Computed values

Task: estimate the r²SCAN result for CuTbSi (P6$_{3}$/mmc).
Answer: D(E) averaged from about 0.4 eV below to about 0.4 eV above E$_{F}$ 0.565 states/eV per atom, spin polarisation of the electronic states near the Fermi level -13.21 % and largest atomic spin magnetic moment 6.040 μB
In experiments on CuTbSi (P63/mmc), the ordered moment is 8.7 μB (Ni2In type, for Tb).

Task: estimate the TPSS result for B2 FeSi (+2% biaxial strain parallel to (110)) (remark: doubtful: the average over energy may be far from the value at the Fermi level itself, and can even change the other way).
Answer: D(E) averaged from about 0.2 eV below to about 0.2 eV above E$_{F}$ 0.341 states/eV per atom

Q: What does r²SCAN+rVV10 give for C$_{18}$H$_{8}$Cl$_{2}$CuI$_{2}$N$_{2}$O$_{2}$ (P2$_{1}$/c)?
A: The magnitude of the Cu quadrupole coupling constant is 15.1 MHz, the highest pure quadrupole resonance frequency of copper is 8.09 MHz, the oxygen electric field gradient (V$_{zz}$) is 12.2 ×10²¹ V/m², the η of the EFG at O is 0.18, the magnitude of the O quadrupole coupling constant is 7.56 MHz and the highest pure quadrupole resonance frequency of oxygen is 2.25 MHz.

Task: estimate the HSE06 result for oxygen-site fluorine in AsO$_{2}$ (Pnma) (crystallographic site 4c, frac. coords. [0.41, 0.25, 0.44]).
Answer: E(1-/1+) - E$_{VBM}$ 2.83 eV and E$_{CBM}$ - E(1-/1+) 2.70 eV

Q: What does HSE06 give for Se on Ga's site in chalcopyrite CuGaSe2 (I-42d)?
A: The E(0/1+) - E$_{VBM}$ is 0.39 eV, the E$_{CBM}$ - E(0/1+) is 1.03 eV, the E(1-/0) - E$_{VBM}$ is 0.68 eV and the E$_{CBM}$ - E(1-/0) is 0.74 eV.

Q: What does r²SCAN give for In$_{2}$MgAs$_{2}$ (P6$_{3}$/mmc)?
A: The unscreened plasma frequency is 1.84 eV, the Fermi velocity v$_{F}$ (rms) is 6.65 ×10⁵ m/s, the bulk resistivity × electron mean free path is 100 ×10⁻¹⁶ Ω m², the smallest intraband plasma frequency is 1.54 eV, the max. plasma freq. is 2.33 eV and the figure of merit ρλ along the optimal transport axis is 62.8 ×10⁻¹⁶ Ω m².

Task: estimate the rev-vdW-DF2 result for InAgS (Ima2) (remark: doubtful: it relaxed to a cell whose proportions differ from the given one's by over 8%).
Answer: D(E) averaged from about 0.4 eV below to about 0.4 eV above E$_{F}$ 0.244 states/eV per atom

Q: What does r²SCAN give for Al$_{5}$Cu$_{2}$ (C2/c)?
A: The enthalpy of formation is -0.06 eV per atom.

Q: What does r²SCAN+rVV10 give for Y2Se5 (Cmcm)?
A: The Bader volume averaged over Y sites is 14.5 Å³ and the Bader volume averaged over Se sites is 26.3 Å³.

Q: What does r²SCAN+rVV10 give for MgTe (F-43m) (at 300 K)?
A: The median mean free path Λ of thermal energy carriers is 120 nm, the median group velocity v$_{g}$ of the heat carriers is 2.1 km/s and the median heat-carrier lifetime is 48 ps.

Q: What does r²SCAN give for GdFe4P12 (Im-3) (remark: metallic, and in good metals electrons carry most of the heat)?
A: The Pugh's ratio B/G is 1.25, the longitudinal speed of sound is 7.97 km/s, the transverse sound velocity is 4.96 km/s, the v$_{m}$ is 5.47 km/s, the T$_{D}$ is 679 K and the κ$_{ph}$,min is 1.7 W/mK.

Q: What does r²SCAN and r²SCAN+rVV10 give for rhombohedral As$_{2}$Te$_{3}$?
A: The optical dielectric constant is 49.8, the refractive index is 7.06, the refractive index anisotropy (Δn) is 2.119, the R (below E$_{g}$) is 0.565, the electronic part of the polarisability (α$_{el}$) is 31.9 Å³ per formula unit and the maximum polar LO phonon wavenumber is 188 cm⁻¹.
In experiments on As2Te3 (phase not stated), the refractive index is 3.8 (film, wavelength 1-8 um).

Q: What does r²SCAN+rVV10 give for the TiN(100) (Fm$\bar{3}$m)/MgGeAs$_{2}$(001) (I$\bar{4}$2d) interface (remark: this method failed a lab check: work of separation)?
A: The work of separation is 1.10 J/m2.

Q: What does r²SCAN give for SrS$_{3}$ (P$\bar{4}$2$_{1}$m)?
A: The strontium electric field gradient (V$_{zz}$) is -1.57 ×10²¹ V/m², the η of the EFG at Sr is 0.00, the magnitude of the Sr quadrupole coupling constant is 11.6 MHz and the highest pure quadrupole resonance frequency of strontium is 1.93 MHz.

Q: What does r²SCAN+U give for Mo$_{2}$FeNaO$_{8}$ (C2/c) (absolute temperature 300 K)?
A: The median speed of the phonons responsible for heat conduction along the easiest heat-flow direction is 1.8 km/s.

Q: What does LAK give for TaAl (P21/m)?
A: The D(E) averaged from about 0.2 eV below to about 0.2 eV above E$_{F}$ is 0.410 states/eV per atom and the mean Fermi velocity ⟨v$_{F}$⟩ is 4.883 10⁵ m/s.

Q: What does HSE06 give for Ti2IrSi5 (C222)?
A: The D(E) averaged from about 0.2 eV below to about 0.2 eV above E$_{F}$ is 0.359 states/eV per atom.

Task: estimate the r²SCAN+rVV10 result for SnSe5 (C2/m).
Answer: mean atomic volume 25.3 Å³/atom

Q: What does HSE06 give for a complex of zirconium-site calcium and oxygen-site carbon in monoclinic ZrO$_{2}$ (remark: the host may rearrange around C_O–Ca_Zr(+1))?
A: The pairing energy (energy released on pairing) for C$_\text{O}$ (q = +3) + Ca$_\text{Zr}$ (q = -2) → (C$_\text{O}$–Ca$_\text{Zr}$) (q = +1) is 1.84 eV.

Q: What does r²SCAN+rVV10 give for PdFr$_{2}$Te$_{2}$ (Immm)?
A: The effective mass of electrons is 0.70 m₀.

Task: estimate the r²SCAN result for a neutral vacancy on the germanium sublattice (6-fold site) in TiZrGe$_{2}$O$_{8}$ (Cm) (supercell of 36 atoms).
Answer: net spin magnetic moment per cell 4.001 μB and largest atomic spin magnetic moment 0.930 μB

Q: What does PBEsol+DMFT at 600 K with a fixed double counting give for Ti$_{2}$CuTe$_{4}$ (Fd$\bar{3}$m) (double counting: fixed, kelvin: 600)?
A: The share of the density of states projected onto magnetic ions at the poorer gap edge in dynamical mean-field theory (0 if there is no gap or a wide band sets it) is 0.00 %.

Task: estimate the r²SCAN with spin–orbit coupling result for hole transport in SnP$_{3}$O$_{9}$ (P312) (remark: The holes are so heavy that they may hop rather than move in bands, which the calculation assumes).
Answer: thermoelectric power (TEP) at 900 K with doping of 1e+18 per cubic centimetre 731 uV/K, thermoelectric power (TEP) at 900 K with doping of 1e+19 per cubic centimetre 532 uV/K, thermoelectric power (TEP) at 900 K with doping of 1e+20 per cubic centimetre 332 uV/K and thermoelectric power (TEP) at 900 K with doping of 1e+21 per cubic centimetre 115 uV/K

Task: estimate the r²SCAN result for a neutral vacancy on the aluminum sublattice in AlLaSi$_{2}$ (P$\bar{3}$m1) (under aluminum-rich conditions).
Answer: energy of formation with atoms fixed at their unrelaxed positions 1.54 eV